CeSe₄Br₆ (P1̄, No. 2) by r2SCAN+rVV10 => formation energy -0.83 eV per atom
YZrIn₆ (P4/mmm, No. 123) by DFT (r2SCAN) => formation energy -0.41 eV per atom
Cu2IBr4 (P1) by r2SCAN+rVV10 => formation energy -0.25 eV per atom
AgCuSbTe₃ (P2₁/m, No. 11) by r2SCAN+rVV10 => formation energy -0.05 eV per atom
Tb₃Rh₃Ga₈ (Immm, No. 71) by DFT (r2SCAN) => formation energy -0.80 eV per atom
Y₂NbS₅ (P3̄, No. 147) by r2SCAN+rVV10 => formation energy -1.90 eV per atom
TaVPd14 (P4/mmm) by DFT (r2SCAN) => formation energy -0.24 eV per atom
La₂Au₅Al₅ (Pmmm, No. 47) by DFT (r2SCAN) => formation energy -0.71 eV per atom
CuGa₃As₂Te₂ (P4̄m2, No. 115) by r2SCAN+rVV10 => formation energy -0.36 eV per atom
La2ZnSi3 (Fmmm) by DFT (r2SCAN) => formation energy -0.76 eV per atom
Ni₅Si (Cmmm, No. 65), spins ferromagnetic by DFT (PBEsol) => formation energy -0.33 eV per atom
Cd₈Be₃O₁₁ (Cc, No. 9) by DFT (r2SCAN) => formation energy -1.62 eV per atom
BaCaEuSb₂ (Cmc2₁, No. 36) by r2SCAN+rVV10 => formation energy -1.26 eV per atom
Ba5Ru2O10 (P63/mmc) by DFT (r2SCAN) => formation energy -2.35 eV per atom
Ti₃N (R3̄c, No. 167) by DFT (r2SCAN) => formation energy -1.08 eV per atom
Nd6LuMg22 (R3m), no spin by DFT (r2SCAN) => formation energy -0.07 eV per atom